Calculated properties

HSE06 predicts that a (10-10)-oriented Dy3CoGaSe7 surface in P6_3 (outermost layer half a plane of Co, subsurface Se, Se, Se, Dy, Dy, Se, GaSe, Dy, Se, Se, Se, Se, Dy, GaSe, Se, Dy, Dy, Se, Se, Se and 2 Co, from the bulk band edges) (remark: 4f levels left out) has a surface electron affinity of 3.73 eV.
HSE06 predicts that a (001)-oriented alpha-Cu2P2O7 surface (outermost layer Cu, subsurface 2 O, from the bulk band edges) has a surface electron affinity of 4.14 eV.
HSE06+D3(BJ) predicts that a two-dimensional structure of ThNAt in P4/nmm (3-layer-thick film) has a surface electron affinity of 2.50 eV.
HSE06 predicts that the (110) surface of SrMgSi2P4 in I-4 (ending in P over MgSi, from the bulk band edges) has a surface electron affinity of 3.85 eV.
HSE06 gives a (312)-oriented Ta4Rh5Sb5 surface in I-4 (outermost layer RhSb, subsurface Ta4Rh3Sb4, from the bulk band edges) a surface electron affinity of 3.35 eV.
HSE06 gives the (102) surface of CuBe2GaS4 in I-42m (ending in 2 S over CuBe2GaS2, from the bulk band edges) a surface electron affinity of 2.86 eV.
HSE06 gives a (20-1)-oriented Ag2B2SeS3 surface in C2 (outermost layer half a plane of Se, subsurface B, from the bulk band edges) a surface electron affinity of 3.42 eV.
optPBE-vdW gives the (11-20) surface of Cd3Zn2S2Se3 in R3m (6.1 Å film) a surface electron affinity of 4.29 eV.
HSE06 gives a (100)-oriented BaMo2TeO9 surface in P2_1 (outermost layer O (out of 3 O), subsurface 2 O (out of 3 O) and Mo2O, from the bulk band edges) a surface electron affinity of 5.07 eV.
HSE06 gives the (010) surface of C18H32MnN2O8P2 in P-1 (ending in H over H, CH (out of CH2O), 2 H (out of C2H3), H, C2H (out of C2H3), CO, HO (out of CH2O), H, P and 2 H, from the bulk band edges) a surface electron affinity of 2.78 eV.
BEEF-vdW predicts that a (100)-oriented Pb2Sn2SeTe3 surface in C2/m (slab thickness = 21.8 Å) has a surface electron affinity of 4.53 eV.
r2SCAN+U gives the (001) surface of NaFeF3 in Cmcm (ending in F over Fe, from the bulk band edges) a surface electron affinity of 2.38 eV.
r2SCAN+U predicts that a (100)-oriented BaY2CoO5 surface in Pnma (outermost layer 2 O, subsurface Y, from the bulk band edges) has a surface electron affinity of 1.41 eV.
r2SCAN+U predicts that a (01-11)-oriented Ba3Ta2VO9 surface in P-3m1 (outermost layer Ba3O3, subsurface Ta2VO6, from the bulk band edges) (remark: The ionisation energy lies outside the usual range, so it may be wrong) has a surface electron affinity of -0.04 eV.
HSE06 gives a (001)-oriented C2H8Cl2CuN4 surface in C2/c (outermost layer H (out of H3N), subsurface half a plane of H, half a plane of C2H4, half a plane of H, CN, Cl, H2N (out of H3N) and HN, from the bulk band edges) a surface electron affinity of 3.41 eV.
HSE06 gives the (001) surface of Zr2O(AsO4)2 in C2/m (ending in ZrO3 over OAs, from the bulk band edges) a surface electron affinity of 1.42 eV.
HSE06 predicts that a (110)-oriented γ-MnP4 surface (outermost layer P, subsurface P, P, P and MnP2, from the bulk band edges) has a surface electron affinity of 4.12 eV.
WC gives a (110)-oriented Pb3Sn2S3Se2 surface in I4mm (slab thickness = 5.9 Å) a surface electron affinity of 3.05 eV.
HSE06 predicts that a (010) film of BeHg4Te5 (about 9 Å thick (on the ordered crystal's own axes)) has an electron affinity of 3.80 eV.
mBEEF gives a (010)-oriented SrMgSn surface in Pnma (slab thickness = 9.7 Å) a surface electron affinity of 2.97 eV.
PBEsol gives a (11-20)-oriented MgHgZn2S4 surface in R3m (slab thickness = 9.8 Å) a surface electron affinity of 4.01 eV.
BEEF-vdW predicts that a (010)-oriented Bi5Sb7 surface in Cm (slab thickness = 19.9 Å) has a surface electron affinity of 4.34 eV.
rev-vdW-DF2 gives a sheet of BSe in R-3m (2 layers) a surface electron affinity of 3.14 eV.
r2SCAN predicts that a (100)-oriented La2Si3O9 surface in C2/m (outermost layer O, subsurface LaO, from the bulk band edges) has a surface electron affinity of 1.27 eV.